First-principles data

Formula & Symmetry & System & Theory & Remark & Result \\
\hline
orthorhombic Si15O8N14 & Cmc2_1 & (100) facet & r2SCAN meta-GGA & - & specific surface energy 1.17 J m-2 \\
tetragonal MgNiO2 (magnesium nickel oxide) & P4/mmm & - & r2SCAN meta-GGA & - & G 122 GPa; Young's modulus 301 GPa \\
SrPd3Hf4O12 & Im-3 & - & r2SCAN with spin–orbit coupling & - & valence-band spin-splitting energy 0.00 meV; α (VB spin splitting) 0.00 eV Å; CB split-off energy 0.019 eV; magnitude of the conduction-band spin splitting 0.00 meV; SOC-induced spin-splitting parameter α (conduction band) 0.00 eV Å \\
Ba5V3O12Cl & P63/m & at 300 K & r2SCAN meta-GGA & - & κ_lat (a axis) 1.1 W/mK; κ_ph ∥ b 1.1 W/mK; κ_L along c 1.4 W/mK \\
trigonal KCaPuCl6 (potassium calcium plutonium chloride) & P-31c & - & r2SCAN+rVV10 shifted to the HSE06 gap & - & static refractive index n(0) 1.60; ion-clamped dielectric constant 2.57; n(589 nm) 1.62; Δn(λ → ∞) 0.028; birefringence Δn at 589 nm 0.030; Abbe number 54 \\
Ti3Pt3PbSi2 & Imm2 & - & PET-OMat-S (machine-learned potential) & - & heat of formation -0.79 eV/atom \\
Ti2MnRh & P4/mmm & - & r2SCAN meta-GGA & - & electron–phonon coupling constant λ 0.08; percentage of the electron-phonon coupling constant λ from the three lowest branches 35 %; superconducting critical temperature T_c 0.00 K; superconducting Tc from anisotropic theory 0.00 K; γ (with electron-phonon mass enhancement) 1.9 mJ/(K² mol of formula units); D(E_F) including both spins 0.18 per eV per atom \\
tetragonal Cu2SiO4 & I-42d & - & PET-OMat-S (machine-learned potential) & - & volume 11.5 A^3/atom \\
CaAsP & C2 & at 300 K & r2SCAN meta-GGA & - & cutoff frequency for 50% of the phonon heat transport in 100 nm grains 71 cm^-1; cutoff frequency for 90% of the phonon heat transport in 100 nm grains 150 cm^-1 \\
hexagonal ThFe5 intermetallic & P6/mmm & (21-30) facet & r2SCAN meta-GGA & - & specific surface energy 2.02 J m-2 \\
rhombohedral LaCuO2(01-12)/cubic SrF2(110) heterojunction & - & - & r2SCAN+rVV10 with HSE06 band edges & - & E_v(film) - E_v(substrate) 4.26 eV; E_c(film) - E_c(substrate) -1.00 eV \\
cubic HfZrFeNi intermetallic & F-43m & - & r2SCAN meta-GGA & - & magnitude of the Hf spin magnetic moment with spin-orbit coupling 0.19 μ_B; magnitude of the Zr spin magnetic moment with spin-orbit coupling 0.19 μ_B; magnitude of the Fe spin magnetic moment with spin-orbit coupling 1.67 μ_B; magnitude of the Ni spin magnetic moment with spin-orbit coupling 0.54 μ_B; total spin magnetic moment with spin-orbit coupling 1.43 μB per formula unit \\
monoclinic Cs3SiTe3 & C2/m & - & r2SCAN+rVV10 & - & electron effective mass in a direction tilted 8 degrees from the c axis 0.51 m0; effective mass of electrons along the crystallographic b axis 0.58 m0; CB effective mass m_e* at 8° from the a* direction 0.89 m0 \\
rhombohedral ScNi2TaO6 (scandium nickel tantalum oxide) & R3 & - & r2SCAN meta-GGA & doubtful & harmonic mean of the directional hole effective masses 3.796 m0 \\
BaCuScTe2Se & Cmcm & F on Te's site & DD-RSH-CAM & - & (0/+1) thermodynamic transition level above the valence band edge 1.21 eV; donor ionization energy (0/+1) 0.02 eV \\
monoclinic GeB2F8 & C2/m & - & r2SCAN+rVV10 & - & electron density-of-states effective mass 2.6 m0; effective conduction band density of states (300 K) 1e+20 per cm³; CB1–CB2 separation 0.54 eV; hole eff. mass 3.1 m0; hole DOS mass m_dh 7.7 m0; hole effective density of states (Nv) at 300 K 5.4e+20 per cm³ \\
tetragonal Sn2SbTe & I4_1/amd & - & r2SCAN+rVV10 & - & V_zz at the Te nucleus -7.24 ×10²¹ V/m²; Te quadrupolar asymmetry parameter η_Q 0.00 \\
hexagonal CdBaOS & P6_3mc & - & r2SCAN+D3(BJ)-ATM & - & minimum optical phonon frequency ω_min at the Γ point (imaginary modes negative) 48.68 cm^-1; mean high-frequency relative permittivity 4.579; isotropically averaged refractive index n(λ → ∞) 2.140; birefringence (n_e − n_o) -0.175 \\
monoclinic PbSn3S3Se & Cm & - & PET-OMat-S (machine-learned potential) & - & θ_D^el 181.1 K \\
cubic Nb3VFe4Sb4 (niobium vanadium iron antimonide) & P-43m & - & HSEsol+SOC & doubtful: it includes the strain energy of another functional's geometry & excess enthalpy over a mechanical mixture of F-43m NbFeSb and F-43m VFeSb 11.20 meV per atom \\
amorphous Ge0.22Te0.25Se0.53 & - & - & r2SCAN+rVV10 & a learned potential made the glass; this method failed its lab check; its conductivities tend to be low & harmonic (Allen-Feldman) thermal conductivity at 600 K 0.128 W/mK \\
HoInSnCl6 & P312 & - & r2SCAN+rVV10 shifted to the HSE06 gap & - & static refractive index n(0) 1.95; ion-clamped dielectric constant 3.79; n(589 nm) 2.02; Δn(λ → ∞) 0.051; birefringence Δn at 589 nm 0.056; Abbe number 17 \\
monoclinic PtN2S2 & C2/m & vacancy on the S sublattice (VS), chemical potentials set by the host's decomposition products & r2SCAN+rVV10 with HSE06 band edges & - & formation energy (E_F = E_g/2) 1.82 eV \\
Ca3Nb4O12F2 & R-3m & - & r2SCAN meta-GGA & - & slope of E_g versus pressure 19.3 meV/GPa; calculated ∂E_g/∂(ln V) -2.61 eV; calculated volume deformation potential of the minimum direct band gap -2.46 eV; bulk modulus under hydrostatic loading 135 GPa \\
La2Ru2Zn3 & C2/m & - & r2SCAN meta-GGA & - & Zn 3d PDOS per atom integrated over occupied states 9.9; occupied Zn 3d band centre relative to E_F -7.05 eV \\
RhPt3 & Pmmm & - & r2SCAN with spin–orbit coupling & - & hardness parameter κ 2.59; theoretical maximum energy product 32 kJ/m³; spin part of the magnetisation 0.40 T \\
cubic HfCo4Ga intermetallic & F-43m & - & r2SCAN with spin–orbit coupling & - & local orbital moment on Hf for spin quantisation along the a axis -0.024 μ_B; local orbital moment on Co for spin quantisation along the a axis 0.086 μ_B \\
monoclinic K3MnCl6 (potassium manganese chloride) & P2_1/c & - & r2SCAN+U+rVV10 & - & hole effective density of states (Nv) at 300 K 7.9e+20 per cm³; valence-band separation E_v1 − E_v2 within the VBM spin channel 0.00 eV; absolute energy difference between the majority- and minority-spin VBMs 0.58 eV \\
rhombohedral Bi2ZnZrO6 (bismuth zinc zirconium oxide) & R3 & electrons in the conduction band & HSE06 with spin–orbit coupling & - & Seebeck coefficient at 300 K and a carrier concentration of 1e+18 cm⁻³ -550 μV K⁻¹; Seebeck coefficient at 300 K and a carrier concentration of 1e+19 cm⁻³ -353 μV K⁻¹; Seebeck coefficient at 300 K and a carrier concentration of 1e+20 cm⁻³ -169 μV K⁻¹; Seebeck coefficient at 300 K and a carrier concentration of 1e+21 cm⁻³ -48 μV K⁻¹ \\
orthorhombic VNi6Ir intermetallic & Amm2 & - & r2SCAN meta-GGA & - & ρ × λ (worst axis) 13.9 ×10⁻¹⁶ Ω m²; spin polarization P of the electric current 3 % \\
tetragonal Pd2LaGeSi & I4mm & - & SevenNet-l3i5 (machine-learned potential) & - & bulk modulus K 113 GPa \\
Nb2NiP & P21/m & - & r2SCAN meta-GGA & - & perceptual lightness L* 77; colour parameter a* 1; b* (CIELAB color) 1; CIELAB chroma C* 1 \\